DFT results

| crystal | symmetry | theory | highest vibration at Γ, without the longitudinal shift, in HSE06 [cm⁻¹] | strength of the strongest infrared line in HSE06 [km/mol per formula unit] | strength per volume of all the infrared lines in HSE06 [km/mol per Å³] | share of the strongest infrared line in the strength of all, in HSE06 [%] | frequency of the strongest infrared line in HSE06 [cm⁻¹] |
|---|---|---|---|---|---|---|---|
| orthorhombic RbPrZnS3 | Pnma, #62 | hybrid DFT (HSE06) | 323 | 423 | 14.37 | 20 | 205 |
| cryolite-type Na3CrF6 | - | hybrid DFT (HSE06) | 554 | 410 | 16.31 | 20 | 508 |